- Sr2CaSn5 (space group Cmcm), (001) slab, Sn termination above 2 Sr and, on the other side, CaSn3 termination above Sn: DFT-r2SCAN surface energy γ̄ (mean of top and bottom surfaces) 0.56 J/m², directionally averaged mean tensile surface stress f 0.8 N/m
- Ni4Sn3Sb (space group Pmm2), (011) slab, Sn termination above 2 Ni, Sn and Sb and, on the other side, Sn termination above 2 Ni and Sb: DFT-r2SCAN surface energy γ̄ (mean of top and bottom surfaces) 1.40 J/m², directionally averaged mean tensile surface stress f 1.1 N/m